First-principles data

Calculations on CuAm2(SO4)2(TeO3)2 in P-1, triclinic with r2SCAN+U yield a mean Bader charge (Cu) of 1.27 e, a mean Bader charge (Am) of 2.25 e, a mean Bader charge (Te) of 2.42 e, a mean Bader charge (S) of 4.07 e and a mean Bader charge (O) of -1.34 e. With r2SCAN+rVV10, we obtain for GdYBr6 in C2, monoclinic a volume of 35 Å³ per atom. Calculations on YCuSe2 in P-421m with DFT (r2SCAN) yield an electron mass (in the ab plane) of 0.48 m_e and an electron mass (along c) of 0.27 m_e. With DFT (r2SCAN), we obtain for La2AgP2O in C2/m, monoclinic (at 300 kelvin) a cubic forces at classical thermal displacements percent of harmonic of 17, a four phonon percent of heat carrying phonons scattering of 9 and a tunnelling percent of conductivity of 6. With DFT (r2SCAN), we obtain for Y2Mn4Zn3C3 in C2/c a field gradient Vzz (Y) of -1.96 ×10²¹ V/m² and a field gradient's asymmetry (Y) of 0.96. Calculations on KAgThS3 in Cmcm, orthorhombic with r2SCAN+rVV10 yield a density of 5.14 g/cm³, an energy above competing phases of -10 meV/atom and a cohesive energy of 4.88 eV/atom. With DFT (r2SCAN), we obtain for La2RhPt3Zn4 in P-4m2 a permittivity at 633 nm (ε1) of -3.6 and a permittivity at 633 nm (ε2) of 17. Calculations on HfTiN in Pmn21 with DFT (r2SCAN) yield a reflectance (450 nm) of 49 %, a reflectance (550 nm) of 47 %, a reflectance (633 nm) of 47 % and a reflectance (650 nm) of 47 %. With DFT (r2SCAN), we obtain for Ni2CuZn3 in P4/mmm, tetragonal an interband ε2 (0.5 eV) of 57, an interband ε2 (0.75 eV) of 36, an interband ε2 (1 eV) of 23, an interband ε2 (1.25 eV) of 18, an interband ε2 (1.5 eV) of 16 and an interband ε2 (2 eV) of 11. With r2SCAN with HSE06 band edges, we obtain for F on O's site in ZnPt3O6 in Cmmm (site 4j at 0 0.15 0.5, in equilibrium with the phases into which the crystal would decompose) (remark: further charges may be stable) a formation energy with Fermi level at valence band top (charge +1) of 1.25 eV and a formation energy with Fermi level at valence band top (charge 0) of 1.82 eV. Calculations on CsAuF6 in R-3, rhombohedral with DFT (r2SCAN) yield a hole mass (in the ab plane) of 7.5 m_e and a hole mass (along c) of 12 m_e. Calculations on Mg2Ag5Ga5 in C2/m, monoclinic with DFT (r2SCAN) yield a field gradient Vzz (Mg) of -0.18 ×10²¹ V/m², a field gradient's asymmetry (Mg) of 0.04, a quadrupole coupling size (Mg) of 0.886 MHz and a highest NQR line (Mg) of 0.266 MHz. Calculations on KGaBiH in P3m1 with r2SCAN+rVV10 yield a nearest neighbours (Ga–H) of 1.63 Å, a nearest neighbours (K–H) of 2.65 Å and a nearest neighbours (Ga–Bi) of 2.75 Å. With r2SCAN+U, we obtain for Mg2Co3O8 in P-1 a hole mass (at 9° from [1−10]) of 7.3 m_e, a hole mass (at 2° from the normal to the ab plane) of 9.2 m_e and a hole mass (along [110]) of 15 m_e. Calculations on a (21-34) slab of Y3AlO6 in R-3, rhombohedral (Y2O3 termination above YO3, from the bulk band edges) with DFT (r2SCAN) yield a surface electron affinity of 0.1 eV. Calculations on LaScAl2 in P4/mmm, tetragonal with DFT (r2SCAN) yield a mean Bader basin volume (La) of 25.0 Å³, a mean Bader basin volume (Sc) of 13.0 Å³ and a mean Bader basin volume (Al) of 27.5 Å³. With hybrid DFT (HSE06), we obtain for N on S's site in Ag2Al2Se3S in C2 a transition level above valence band (0/-1) of 0.45 eV and a transition level below conduction band (0/-1) of 2.06 eV. Calculations on LaPtTl in P-62m, hexagonal with DFT (r2SCAN) yield a mean Bader charge (La) of 1.54 e, a mean Bader charge (Pt) of -1.35 e and a mean Bader charge (Tl) of -0.19 e. Calculations on RbCuThSe3 in Cmcm, orthorhombic with r2SCAN+rVV10 yield an electron density of states mass of 1.0 m_e, an effective density of conduction states at 300 K of 2.5e+19 per cm³, a distance to the next conduction band of 0.20 eV, a hole mass of 1.2 m_e, a hole density of states mass of 2.0 m_e and an effective density of valence states at 300 K of 7.2e+19 per cm³. Calculations on Li2ZnRhF8 in Cmmm, orthorhombic with DFT (r2SCAN) yield a quadrupole coupling size (Zn) of 30.8 MHz, a highest NQR line (Zn) of 8.86 MHz, a field gradient Vzz (Rh) of -20.2 ×10²¹ V/m² and a field gradient's asymmetry (Rh) of 0.37. Calculations on the (110) surface of Ru2GeSi in Fm-3m (6.3 Å film) with DFT (PBEsol) yield a density of states within about 0.2 eV of the Fermi level of 0.610 states/eV per atom. With DFT (r2SCAN), we obtain for Zr3As2P in Immm, orthorhombic a nearest neighbours (Zr–P) of 2.59 Å and a nearest neighbours (Zr–As) of 2.70 Å. Calculations on CB electrons in CsCl-type TiFe with r2SCAN + SOC (remark: The undoped crystal's own electrons and holes change the coefficient by 10 μV/K or more up to 10²¹ per cm³ at 300 K, up to 10²¹ at 600 K and up to 10²¹ at 900 K, and the second set's often at heavier doping and lower temperature too. Those values, of which some even have their sign reversed, hang on the overlap, and on giving electrons and holes the same relaxation time. HSE06 gives these bands no gap) yield a Seebeck coefficient at 900 K (doping 1e+18 per cm³) of 12 μV/K, a Seebeck coefficient at 900 K (doping 1e+19 per cm³) of 12 μV/K, a Seebeck coefficient at 900 K (doping 1e+20 per cm³) of 12 μV/K and a Seebeck coefficient at 900 K (doping 1e+21 per cm³) of 9 μV/K. Calculations on a Ge-on-Mg antisite defect in MgGeTe2 in R-3m, rhombohedral (under the most favorable growth conditions for the defect) with r2SCAN+rVV10 with HSE06 band edges (remark: further charges may be stable; Its formation energy is below zero at every Fermi level, so either the crystal takes up this defect in bulk, or a competing phase that would limit it isn't listed) yield a formation energy with Fermi level in mid gap of -0.34 eV. With DFT (r2SCAN), we obtain for La2Ni3CuSn4 in P-4m2, tetragonal a field gradient Vzz (La) of 4.19 ×10²¹ V/m², a field gradient's asymmetry (La) of 0.36, a quadrupole coupling size (La) of 20.9 MHz, a highest NQR line (La) of 4.41 MHz, a field gradient Vzz (Cu) of -0.55 ×10²¹ V/m² and a field gradient's asymmetry (Cu) of 0.00. With PET-OMAD-S (machine-learned potential), we obtain for Pb4SnSe5 in R-3m (at 3 GPa) a volume of 27 Å³ per atom. With B3LYP, we obtain for Ca2MgSi2O7 in P-421m, tetragonal a formation energy of -3.2 eV per atom. Experimentally, Ca2MgSi2O7 (P-421m) has a formation enthalpy of -926.2 kcal/mol (akermanite, 298 K). Calculations on Cu3TaTe4 in Fmm2 with r2SCAN+rVV10 yield a density of 7.09 g/cm³, an energy above competing phases of 73 meV/atom and a cohesive energy of 4.07 eV/atom. With DFT (r2SCAN), we obtain for Hf3Rh in P4/mmm, tetragonal (remark: metallic, and in good metals electrons carry most of the heat) a bulk over shear modulus of 2.36, a longitudinal sound speed of 3.96 km/s, a transverse sound speed of 2.06 km/s, a mean sound speed of 2.30 km/s, a Debye temperature of 255 K and a minimum lattice thermal conductivity of 0.62 W/(m K). Calculations on Cd3Se2Te in P3m1, trigonal (-1.5% equibiaxial strain in (0001)) with DFT (r2SCAN) yield a lowest optical phonon at the zone centre (negative if imaginary) of 18.57 cm⁻¹. Calculations on O diffusion via vacancies in rutile SnO2 (2+ charge state) with CCSD(T) embedded in RPA+ (remark: not checked against measurements) yield a migration barrier (one hop, over the second shortest distance, 2.92 Å) of 1.41 eV. Calculations on the NaNbO3/YScO3 heterojunction grown on GdScO3(001) with a dielectric-dependent hybrid + SOC (remark: this method failed a lab check: barrier for electrons) yield an electron barrier from the first layer into the second of 3.387 eV.